DFT results

NbRu5 [Cmmm]
functional: BEEF-vdW
volume of the unit cell: 175.6 Å³
number of formula units Z: 2